DFT results

## CaNpS3 [Pnma]
r²SCAN results
net magnetization: 0.31 T

## SrCuZnF6 [#5]
r2SCAN+U results
net magnetization: 0.092 T

## K3PbNp3S8 [R-3m]
r2SCAN+rVV10 results
net magnetization: 0.28 T
spin polarization at E_F: 100 %

## Nb2CrMn5B2 [P4/mbm]
r²SCAN results
net magnetization: 0.58 T
spin polarization at E_F: -10 %

## BaSr2CaRh [P4/mmm]
r²SCAN results
net magnetization: 0.064 T
spin polarization at E_F: -29 %

## Ba3GdScS6 [R-3c]
r2SCAN+rVV10 results
net magnetization: 0.28 T

## RbTiVBr6 [#15]
r2SCAN+U+rVV10 results
net magnetization: 0.16 T

## K3UCl6 [P21/c]
r2SCAN+U results
net magnetization: 0.11 T

## AlCrSnO6 [#102]
r2SCAN+U results
net magnetization: 0.13 T
spin polarization at E_F: 100 %

## GdAlCl6 [C2]
r2SCAN+rVV10 results
net magnetization: 0.39 T

## Ta4VTe4 [#55]
r2SCAN+rVV10 results
net magnetization: 0.016 T
spin polarization at E_F: 9 %

## La6Ga2Ge [#71]
r²SCAN results
net magnetization: 0.020 T
spin polarization at E_F: 1 %

## Co6OF11 [Amm2]
r2SCAN+U results
net magnetization: 0.056 T

## La4IrPdTe2 [#10]
r2SCAN+rVV10 results
net magnetization: 0.012 T
spin polarization at E_F: -6 %

## La5IrGe2 [#62]
r²SCAN results
net magnetization: 0.009 T
spin polarization at E_F: -2 %

## Sc2ZrAu3 [#10]
r²SCAN results
net magnetization: 0.091 T
spin polarization at E_F: 24 %

## Zn2FeV3O8 [#166]
r2SCAN+U results
net magnetization: 0.078 T

## Ba2RhTiO6 [#225]
r²SCAN results
net magnetization: 0.091 T
spin polarization at E_F: -99 %

## Cs2RbPuF6 [#225]
r²SCAN results
net magnetization: 0.24 T

## FeNi6Rh2 [#12]
r²SCAN results
net magnetization: 1.06 T
spin polarization at E_F: -66 %

## Sc4CoAl [F-43m]
r²SCAN results
net magnetization: 0.031 T
spin polarization at E_F: 20 %

## Tl3UI2F6 [#12]
r2SCAN+U results
net magnetization: 0.031 T

## Nb2CrFe3 [#194]
r²SCAN results
net magnetization: 0.12 T
spin polarization at E_F: 32 %

## Ce3S4 [#220]
r²SCAN results
net magnetization: 0.28 T